Simulation summary

According to G0W0 from r2SCAN, defect chalcopyrite Ga<sub>2</sub>S<sub>4</sub>Zn [I-4] has a calculated G₀W₀ gap of 4.02 eV.
Measurements on MgSnO3 (phase not stated) find an optical gap of 3.38 eV (film, direct allowed, spray-deposited from 1:1 Mg:Sn solution, annealed at 500 C, Tauc plot). At the G0W0 from r2SCAN level, MgSnO3 [Cmcm] shows a calculated G₀W₀ gap of 4.55 eV.
According to G0W0 from r2SCAN, Ba2Zn(PO4)2 [C2/m] has a calculated G₀W₀ gap of 6.67 eV.
According to G0W0 from r2SCAN, NNd<sub>3</sub>S<sub>3</sub> [Pnma] (remark: 4f levels left out) has a calculated G₀W₀ gap of 2.29 eV.